Calculated properties

Q: What does PBE+D3(BJ) give for an atomically thin sheet of Td-WTe₂ (1 layer)?
A: The energy of cleavage is 0.57 J/m².

Task: estimate the r2SCAN+D3(BJ) result for an atomically thin sheet of rhombohedral Bi₂Te₃ [R-3m, #166] (1 layer).
Answer: energy of cleavage 0.32 J/m²

Q: What does PBE+D3(BJ) give for an atomically thin sheet of orthorhombic Ti₂N₂ClBr [Pmm2, #25] (2 layers)?
A: The energy of cleavage is 0.30 J/m².

Q: What does PET-OMat-S+D3(BJ) (machine-learned potential) give for an atomically thin sheet of monoclinic Bi₂Sb₄Se₂Te₇ [C2/m, #12] (2 layers)?
A: The energy of cleavage is 0.40 J/m².

Task: estimate the vdW-DF-cx result for an atomically thin sheet of rhombohedral La₂TeI₂ [R-3m, #166] (2 layers).
Answer: energy of cleavage 0.28 J/m²

Task: estimate the PBE+D3(BJ) result for an atomically thin sheet of tetragonal CdTeMoO₆ [P-42₁m, #113] (1 layer).
Answer: energy of cleavage 0.53 J/m²

Task: estimate the PBE+D3(BJ) result for an atomically thin sheet of monoclinic BiSbSeTe₂ [C2/m, #12] (2 layers).
Answer: energy of cleavage 0.44 J/m²

Task: estimate the DFT-LDA result for a sheet of MnBi2Se2Te2 [R-3m] (1 layer).
Answer: energy of cleavage 0.29 J/m²

Task: estimate the PBE+D3(BJ) result for an atomically thin sheet of 1T-PtSe₂ [P-3m1, #164] (4 layers).
Answer: energy of cleavage 0.72 J/m²

Task: estimate the PBE+D3(BJ) result for an atomically thin sheet of monoclinic WSSe [Cm, #8] (1 layer).
Answer: energy of cleavage 0.55 J/m²

Task: estimate the PBE+D3(BJ) result for an atomically thin sheet of tetragonal CaBiS₂F [P4/nmm, #129] (1 layer).
Answer: energy of cleavage 0.67 J/m²

Task: estimate the CHGNet 0.3.0+D3(BJ) (machine-learned potential) result for a sheet of 1T-HfSe2 [P-3m1] (4 layers).
Answer: energy of cleavage 0.46 J/m²

Q: What does PET-OMat-S+D3(BJ) (machine-learned potential) give for a sheet of Mo2Se3Te [Cm] (2 layers)?
A: The energy of cleavage is 0.58 J/m².

Task: estimate the DFT-LDA result for an atomically thin sheet of hexagonal BP [P6₃/mmc, #194] (3 layers).
Answer: energy of cleavage 0.18 J/m²

Q: What does PBE+D3(BJ) give for an atomically thin sheet of 1T-TiSe₂ (5 layers)?
A: The energy of cleavage is 0.62 J/m².

Q: What does r2SCAN+rVV10 give for an atomically thin sheet of 3R-NbS₂ (1 layer)?
A: The energy of cleavage is 0.36 J/m².